Al3ZnPt4 (#139) was studied in vdW-DF3-opt1, where its DOS within ~0.2 eV of E_F equals 0.422 states/eV per atom.

Within r2SCAN + spin-orbit coupling, SnZnCu2Se3S (#1) (remark: The undoped crystal's own electrons and holes change the coefficient by 10 μV/K or more up to 10¹⁸ per cm³ at 300 K, up to 10¹⁹ at 600 K and up to 10²⁰ at 900 K, and the second set's often at heavier doping and lower temperature too. Those values, of which some even have their sign reversed, hang on the gap, and on giving electrons and holes the same relaxation time. r2SCAN usually makes a gap too narrow. HSE06 gives these bands a gap of 0.86 eV) is found to have a thermopower S (undoped, T = 300 K) of -241 μV/K, a thermopower S (undoped, T = 600 K) of -116 μV/K and a thermopower S (undoped, T = 900 K) of -87 μV/K.

Within r²SCAN, Co2SnGe (P21/c) is found to have a real part of the dielectric function at 633 nm of 3.6 and an imaginary part of the relative permittivity at 633 nm of 16.

Within PBEsol+DMFT, MnCrSe4 (#12) is found to have a largest persistent d-electron local moment in the paramagnet of 3.030 Bohr magnetons and a maximum short-time (τ = 0) d-shell moment of 3.289 Bohr magnetons.

Within r²SCAN, IrMn3V4 (#47) is found to have a real part of the dielectric function at 633 nm of 1.7 and an imaginary part of the relative permittivity at 633 nm of 22.

Al7Ag5La (#44) was studied in r²SCAN, where its resistivity × MFP, worst axis equals 22.7 ×10⁻¹⁶ Ω m².

Electrons in the conduction band of iridium(III) sulfide (#60) was studied in r2SCAN + spin-orbit coupling (remark: The undoped crystal's own electrons and holes change the coefficient by 10 μV/K or more up to 10¹⁹ per cm³ at 900 K, and the second set's often at heavier doping and lower temperature too. Those values hang on the gap, and on giving electrons and holes the same relaxation time. r2SCAN usually makes a gap too narrow), where its maximum power factor divided by relaxation time at 300 K equals 27 ×10¹⁰ W/(m K² s), its maximum power factor divided by relaxation time at 600 K equals 47 ×10¹⁰ W/(m K² s) and its maximum power factor divided by relaxation time at 900 K equals 55 ×10¹⁰ W/(m K² s).

FeMnTiSb (#216) was studied in r²SCAN, where its imaginary part of the interband dielectric function at 3 eV equals 12 and its imaginary part of the interband dielectric function at 5 eV equals 10.

When Ag2SrGeS4 (tetragonal, I-42m) is measured, the density is 4.688 g/cm³ (calculated from X-ray cell). Within r2SCAN+rVV10, Ag2SrGeS4 (#31) is found to have a ΔE_hull of 52 meV per atom, a cohesive energy of 3.92 eV atom⁻¹ and a theoretical density of 4.46 g cm⁻³.

ErMo(CN)8·4H2O (#129) was studied in r2SCAN+rVV10, where its rigidity modulus equals 16.5 GPa, its Young modulus equals 43.2 GPa, its Poisson's ratio equals 0.31, its theoretical density equals 2.18 g cm⁻³, its incompressibility K equals 37.0 GPa and its universal anisotropic index equals 2.3.

Ti14SiO30 (#111) was studied in r²SCAN, where its V/N equals 12 Å3/atom.

Ga2AgNaS4 (#82) was studied in r2SCAN+D3(BJ), where its calculated widest band gap in the vicinity of the Fermi level equals 2.215 eV and its calculated E_gap (HOMO-LUMO) equals 2.215 eV.

Within r²SCAN, KAgCl3 (C2/c) is found to have a ΔE (vs. R-3c phase) of 37.67 meV per atom.

Within r²SCAN, GaMo4Se8 (F-43m) (remark: the magnetic order is undecided) is found to have a largest atomic magnetic moment of 0.20 Bohr magnetons, a magnetization of 0.04 T and an E(lowest non-FM order) − E(FM) of 1 meV per magnetic atom.

Within r²SCAN, monoclinic Na4P4O12·4H2O (P21/c) is found to have a r2SCAN gap without SOC of 6.01 eV.

Within r²SCAN, Rh2Cd3In (Fmmm) is found to have a DOS within ~0.4 eV of E_F of 0.345 states/eV per atom and a maximum phonon frequency at Γ (simulation cell) of 233.7 1/cm.

Cu2BaAs2 (#139) was studied in r²SCAN, where its resistivity × MFP, worst axis equals 25.1 ×10⁻¹⁶ Ω m².

The Si 2p photoelectron line of lanthanum oxyorthosilicate (#15) (reference: silicon, in space group 227) was studied in r²SCAN, where its binding energy relative to the valence band maximum equals 98.81 eV, its core-level ΔE_b equals 0.02 eV, its core-level binding energy shift due to initial-state effects equals -1.96 eV and its screening correction to the initial-state core-level shift equals 1.99 eV.

Ga3PtCa (#107) was studied in r²SCAN, where its rigidity modulus equals 28 GPa and its Young modulus equals 77 GPa.

Within r²SCAN, sodalite-type Al3Li4Si3O12Cl (600 K) is found to have a Λ_median of heat-carrying phonons of 29 nm, a median speed of heat-carrying phonons of 3.5 km/s and a median heat-carrier lifetime of 7.6 ps.

Within r2SCAN+rVV10, Sr6RhIr (Amm2) is found to have a V_zz(Rh) of -2.04 ×10²¹ V/m² and a rhodium electric field gradient (EFG) asymmetry parameter of 0.56.

Within the study of a defect in HSE06 (with r2SCAN's lattice and size correction), the point defect H_i in AlBeHgCuTe4 (#82) is found to have a depth of the defect donor level from the conduction band edge (HSE06 hybrid functional) of 1.31 eV, a defect acceptor ionization energy E_A − E_V calculated with HSE06 of 0.46 eV, a deepest defect level from the nearest band edge (HSE06) of 0.46 eV and a formation energy of interstitial H⁺ at the valence band maximum (HSE06, relative to H2 gas) of 1.40 eV.

GaInAu2Te4 (#121) was studied in PET-OMat-S (machine-learned potential), where its V/N equals 33 Å3/atom.

Within r²SCAN, Ga5CuRh4 (#123) is found to have an imaginary part of the interband dielectric function at 3 eV of 11 and an imaginary part of the interband dielectric function at 5 eV of 5.7.

Pd4NiSr2Sb3 (#115) was studied in r²SCAN, where its theoretical density equals 7.72 g cm⁻³.

MgWO4 (C2/c) was studied in r²SCAN, where its density-of-states mass of conduction electrons equals 12 m0, its N_C (300 K) equals 1.1e+21 cm⁻³, its gap to the next-higher conduction band equals 0.29 eV, its hole eff. mass equals 2.9 m0, its hole DOS effective mass equals 5.8 m0 and its effective density of states at the valence band edge at 300 K equals 3.5e+20 cm⁻³.

Pd4Sr3Ge4 (#71) was studied in r²SCAN, where its resistivity × MFP, worst axis equals 50.7 ×10⁻¹⁶ Ω m².

Within r2SCAN with HSE06 band edges, the point defect H_i in Ti2Sm2O5S2 (#139) (remark: further charges may be stable; 4f levels left out) is found to have a (+/-) level relative to the valence band maximum of 1.90 eV.

AlMg2Ca (#63) was studied in r²SCAN, where its imaginary part of the interband dielectric function at 3 eV equals 6.6 and its imaginary part of the interband dielectric function at 5 eV equals 2.8.

Within r2SCAN+U, MnPbLiCl6 (#163) is found to have a total magnetic moment per atom of 0.4 μB/atom.

AgCo6Sc12 (#204) was studied in r²SCAN, where its V_zz(Sc) equals -2.00 ×10²¹ V/m², its scandium electric field gradient (EFG) asymmetry parameter equals 0.50, its Sc NQCC (absolute value) equals 10.6 MHz, its highest pure quadrupole resonance frequency of scandium equals 2.22 MHz, its V_zz(Co) equals 5.02 ×10²¹ V/m² and its cobalt electric field gradient (EFG) asymmetry parameter equals 0.56.

Within PBEsol, RbCl3 (#166) (in the KCl3 lattice) is found to have an elastic stiffness c11 of 14.43 GPa, an elastic stiffness c12 of 17.05 GPa, an elastic stiffness c13 of 16.24 GPa, an elastic stiffness c33 of 23.81 GPa and an elastic stiffness c44 of -2.01 GPa.